a-Sc0.8Ti0.2O1.6/Si was studied in r2SCAN with hybrid band edges (remark: a learned potential made the glass; this method failed its lab check), where its ΔEc (Sc0.8Ti0.2O1.6 relative to Si) equals 0.99 eV and its ΔEv (Si relative to Sc0.8Ti0.2O1.6) equals 3.43 eV.

Within r2SCAN+rVV10 with HSE06 band edges, Fm-3m Ag(111) on Cmce BaB2Se6(001) (remark: this method failed a lab check: a barrier's change between two metals on one substrate) is found to have an electron barrier height of 1.21 eV and a hole barrier height of 1.39 eV.

Within r2SCAN+rVV10 with HSE06 band edges, Ta (100)/Sr3SiO (010) (remark: this method failed a lab check: a barrier's change between two metals on one substrate) is found to have an electron barrier height of 0.619 eV and a hole barrier height of 0.0644 eV.

Within r2SCAN+rVV10 with HSE06 band edges, TaN (10-11) [P-62m]/tetragonal HfO2 (100) (remark: this method failed a lab check: a barrier's change between two metals on one substrate) is found to have an electron barrier height of 1.95 eV and a hole barrier height of 4.35 eV.

Within r2SCAN+rVV10 with HSE06 band edges, monolayer MoTe2 on Zn(0001) (remark: this method failed a lab check: a barrier's change between two contacts, against spectra) is found to have an electron barrier height of 0.471 eV and a hole barrier height of 0.905 eV.

Within r2SCAN, the interface of TiN(001) on In0.5Ga0.5As(001) (remark: an idealized interface; this method failed its lab check on Si and Ge) is found to have an n-type Schottky barrier height of -0.29 eV and a Schottky barrier height for holes of 0.58 eV.

Ni2Si (001)/MnTiO3 (10-14) was studied in r2SCAN+rVV10 with HSE06 band edges (remark: this method failed a lab check: a barrier's change between two metals on one substrate), where its electron barrier height equals 1.30 eV and its hole barrier height equals 2.05 eV.

Within r2SCAN+rVV10 with HSE06 band edges, a Pd (001) coating on NaF (001) (rock salt type) is found to have an electron barrier height of 4.57 eV.

Within r2SCAN with HSE06 band edges, SiGe (100) covered by Fe3Si is found to have an electron barrier height of 0.902 eV and a hole barrier height of 0.132 eV.

InGaAs2 (001) covered by TiGe2 was studied in r2SCAN with HSE06 band edges (remark: this method failed a lab check: a barrier's change between two contacts on one III–V crystal; this method failed a lab check: a barrier's change between two nitrides or other such compounds on Si or Ge), where its electron barrier height equals -0.170 eV and its hole barrier height equals 0.689 eV.

Within r2SCAN with HSE06 band edges, Ge (111) covered by NbNi3 (remark: this method failed its lab check) is found to have an electron barrier height of 0.51 eV and a hole barrier height of 0.14 eV.

Within r2SCAN+rVV10 with HSE06 band edges, tetragonal MoO2 (100)/Cu2HgSiS4 (010) (remark: this method failed a lab check: a barrier's change between two metals on one substrate) is found to have an electron barrier height of 0.73 eV and a hole barrier height of 0.91 eV.